We ran r2SCAN on Ra2PoO4 (No. 139) and found that its electric field gradient V_zz at Ra is -16.8 ×10²¹ V/m², its EFG asymmetry parameter η at the Ra site is 0.00, its electric field gradient V_zz at Po is -17.7 ×10²¹ V/m² and its EFG asymmetry parameter η at the Po site is 0.00.

We ran HISS on C5H5BrClN (No. 29) and found that its calculated band-gap energy is 4.64 eV.

When Ni2(TeO3)Cl2 (P21/m) is calculated with r2SCAN+U+rVV10, the Ni spin moment magnitude (with SOC) is 1.66 μB.

When Zn4HgCdTe6 (No. 156) is calculated with LDA, the directionally averaged hole effective mass (harmonic mean) is 0.176 mₑ.